Calculated properties

Formula	Symmetry	Functional	Remark	Result
ordered Mg0.5Cd0.5MnTe2	R3m, #160	r²SCAN	not the ground state	conventional cell volume (hexagonal axes, 24 atoms) 801.2 Å³
V2Pd	Fd-3m, #227	r²SCAN	-	volume of the conventional unit cell (24 atoms) 326.9 Å³
Cu2Bi2Al2S3Cl8	P63/m, #176	PET-OMat-S+D3(BJ) (machine-learned potential)	-	cell volume (Z = 2) 848.9 Å³
ScTi2BiO6	I4mm, #107	r²SCAN	-	volume of the unit cell (Z = 2) 295.8 Å³; volume per atom 14.79 Å³
MgSbF5	P21/c, #14	r2SCAN+rVV10	-	volume of the unit cell 374.9 Å³; number of atoms in the cell 28
ZrW2N3	I4/mmm, #139	r²SCAN	-	cell volume V 128.6 Å³; number of atoms in the cell 12
V4MoCAs4	P3m1, #156	PBE	-	unit cell volume 140.6 Å³; number of formula units Z 1
SnCd2Hg2Se5	I-4m2	LDA	-	unit cell volume 586.3 Å³; number of formula units Z 2; volume per atom 29.31 Å³
WC-type hafnium monosulfide	-	PET-OMAD-S (machine-learned potential)	-	unit cell volume 33.29 Å³; number of formula units Z 1
C36H34N2NiO6	P-1, #2	r2SCAN+rVV10	-	cell volume V 741.8 Å³; number of atoms in the cell 79
Cd4Al	Immm, #71	r²SCAN	-	volume of the conventional unit cell 208.6 Å³; number of atoms in the cell 10
B2NP	P-4m2, #115	HSE06	-	cell volume V 68.05 Å³; number of atoms in the cell 8; volume per atom 8.506 Å³